Calculated properties

When C14 WBe2 [P63/mmc, hexagonal] is calculated with DFT-r2SCAN, the heat of formation is -0.3 eV atom⁻¹.
When tetragonal ZnIn2SnAs4 (zinc indium tin arsenide) [I-42m, tetragonal] is calculated with r2SCAN+rVV10, the heat of formation is -0.3 eV atom⁻¹.
When Zr3TaW2TcNiC4 [P4mm] is calculated with DFT-PBEsol, the heat of formation is -0.5 eV atom⁻¹.
When ScCr(BO3)2 [R-3] is calculated with DFT-HSE06, the heat of formation is -2.8 eV atom⁻¹.
We ran DFT-HSE06 on monoclinic intermetallic TaVW2 [P2/m, monoclinic] and found that its heat of formation is 0.0 eV atom⁻¹.
When SrPtAs2 [P2/m] is calculated with DFT-r2SCAN, the heat of formation is -0.9 eV atom⁻¹.
We ran DFT-r2SCAN on monoclinic Ge3WN6 [P21, monoclinic] and found that its heat of formation is -0.1 eV atom⁻¹.
We ran PET-OMAD-S (machine-learned potential) on CaRuIrAs2 [I-4m2] and found that its heat of formation is -0.6 eV atom⁻¹.
We ran DFT-r2SCAN on tetragonal intermetallic SrIrAl6 [P4/mmm, tetragonal] and found that its heat of formation is -0.5 eV atom⁻¹.
When orthorhombic intermetallic LaCoAl4 [Cmcm, orthorhombic] is calculated with DFT-r2SCAN, the heat of formation is -0.5 eV atom⁻¹.
We ran DFT-PBEsol on orthorhombic In4Al4N2AsP5 [Imm2, orthorhombic] and found that its heat of formation is -0.3 eV atom⁻¹.
When tetragonal LaRuSi3 (lanthanum ruthenium silicide) [I4mm, tetragonal] is calculated with DFT-r2SCAN, the heat of formation is -0.7 eV atom⁻¹.